DFT results

NbCu2Zn3 in P4/mmm / PET-OMat-S (machine-learned potential) / volume of the conventional unit cell (6 atoms): 84.43 Å³
Ca2IrNiO6 in P21/c / r2SCAN / volume of the conventional unit cell: 224.6 Å³ / number of atoms in the cell: 20